We ran r2SCAN+rVV10 on SrAs3 (C2/m) and found that its density is 5.19 g/cc, its decomposition energy (negative if stable) is -50 meV per atom, its cohesive energy is 3.53 eV/atom and its DOS at EF is 0.06 per eV per atom.

We ran DFT (r2SCAN) on Na3Nb3O6(BO3)2 (Pc) and found that its density is 3.94 g/cc, its decomposition energy (negative if stable) is 21 meV per atom and its cohesive energy is 6.14 eV/atom.

When vanadium dioxide(M1) (#14) is calculated with DFT (r2SCAN), the density is 4.72 g/cc, the cohesive energy is 6.07 eV/atom and the DOS at EF is 0.42 per eV per atom. In the lab, VO2 (P21/c) shows a density of 4.654 g/cm³ and a cohesive energy of 5.96 eV per atom (heats of formation).

We ran DFT (r2SCAN) on Ag2KPS4 (#121) and found that its density is 3.79 g/cc, its decomposition energy (negative if stable) is -19 meV per atom and its cohesive energy is 3.32 eV/atom.